Computed values

Crystal, Space group, Case, Method, Remark, Result
copper indium aluminum oxide (CuIn₄AlO₈), "F4̄3m, no. 216", "neutral O-site vacancy (next to 1 Al), cell size N_atoms = 28", GGA-PBEsol, -, electronic density of states near the Fermi level (within about 0.4 eV) 0.279 states/eV per atom; total spin magnetic moment of the cell 0.000 μB; maximum spin magnetic moment on a single atom 0.000 μB
HfNi4P2, P42/mnm, "neutral P vacancy, 28-atom cell", r²SCAN, -, electronic density of states near the Fermi level (within about 0.4 eV) 0.677 states/eV per atom
PdAuSn₈ intermetallic, "C222, no. 21", 1/1 superlattice, vdW-DF-cx, -, electronic density of states near the Fermi level (within about 0.4 eV) 0.408 states/eV per atom
InPd4BiSb2, P1, -, r²SCAN, -, electronic density of states near the Fermi level (within about 0.4 eV) 0.418 states/eV per atom; E − E(Imm2 ordering) -8.078 meV/atom
L10 IrMn, P4/mmm, "+2.25% uniaxial strain along [001], other dimensions held", vdW-DF-C09, -, electronic density of states near the Fermi level (within about 0.4 eV) 1.143 states/eV per atom; maximum spin magnetic moment on a single atom 2.637 μB
fluorite-type PtSn₂, -, "Co substituting for Pt, sublattice concentration 1/8", vdW-DF3-opt1, doubtful, electronic density of states near the Fermi level (within about 0.4 eV) 0.353 states/eV per atom
C49 TiSi₂, "Cmcm, no. 63", -, HSE, -, electronic density of states near the Fermi level (within about 0.4 eV) 0.210 states/eV per atom
V₄Al₅ intermetallic, "I4/mmm, no. 139", "W substituting for vanadium, sublattice concentration 1/12", GGA-PBEsol, -, electronic density of states near the Fermi level (within about 0.4 eV) 0.733 states/eV per atom
niobium boride (Nb₂B₃), "C2/c, no. 15", "Ta substituting for Nb (12-fold site), sublattice concentration 1/20", r²SCAN, -, electronic density of states near the Fermi level (within about 0.4 eV) 0.273 states/eV per atom
MgYNiCu intermetallic, "F4̄3m, no. 216", "Cd substituting for Mg, sublattice concentration 1/8", SOGGA, -, electronic density of states near the Fermi level (within about 0.4 eV) 0.665 states/eV per atom
ordered ZrTa₀.₂₅Nb₀.₇₅N₂, "Amm2, no. 38", "S substituting for N (next to 3 Nb, 1 Ta and 2 Zr), sublattice concentration 1/16", r²SCAN, -, electronic density of states near the Fermi level (within about 0.4 eV) 0.389 states/eV per atom
lanthanum yttrium tantalum oxide (La₂Y₃Ta₂O₁₂), "C2/m, no. 12", -, HSE, "doubtful: a missing or small moment may come from starting with too little spin, or none", electronic density of states near the Fermi level (within about 0.4 eV) 0.073 states/eV per atom
chromium silver zinc sulfide (Cr₄AgZnS₈), "F4̄3m, no. 216", -, HSE, -, electronic density of states near the Fermi level (within about 0.4 eV) 0.241 states/eV per atom; spin polarization near EF 58.53 %; maximum spin magnetic moment on a single atom 2.971 μB
uranium nickel germanide (UNi₂Ge₂), "I4/mmm, no. 139", "(100) plane strained biaxially by +3%, remaining dimensions unchanged", HSE, -, electronic density of states near the Fermi level (within about 0.4 eV) 0.412 states/eV per atom; maximum spin magnetic moment on a single atom 2.255 μB
ordered In₀.₅Al₀.₅Sb, "P6₃mc, no. 186", -, SCAN, -, electronic density of states near the Fermi level (within about 0.4 eV) 0.341 states/eV per atom
Sc₂HfIn intermetallic, "P4/mmm, no. 123", -, LAK, -, electronic density of states near the Fermi level (within about 0.4 eV) 0.898 states/eV per atom